Computed values

TaIr3O8 (space group R-3) was studied in HSE, where its cell volume (hexagonal axes) equals 354.3 Å³ and its number of atoms in the cell equals 36.

Within PET-OMAD-S (machine-learned potential), Sc6As2Se3S (space group C2) is found to have a cell volume (24 atoms) of 462.4 Å³.

Within r²SCAN, TaSbO5 (space group Cc) is found to have a cell volume of 329.3 Å³, a number of atoms in the cell of 28 and a volume per atom of 11.76 Å³.

Cs2Ge2I2ClBr3 (space group P1) was studied in PET-OMat-S+D3(BJ) (machine-learned potential), where its cell volume equals 375.3 Å³ and its number of formula units Z equals 1.

Within r2SCAN+D3, C15 Ir2Sc is found to have a cell volume (Z = 8) of 393.8 Å³.

Within r²SCAN, Al3Ni4Mn (space group Im-3m) is found to have a cell volume of 189.9 Å³, a number of atoms in the cell of 16 and a volume per atom of 11.87 Å³.

Within r2SCAN+rVV10, dolomite-type BaSnB2O6 is found to have a cell volume (hexagonal axes, 30 atoms) of 382.8 Å³.

Cu5S2Se2Te (space group R3m) was studied in RPBE, where its cell volume (hexagonal axes) equals 657.0 Å³, its number of formula units Z equals 3 and its volume per atom equals 21.90 Å³.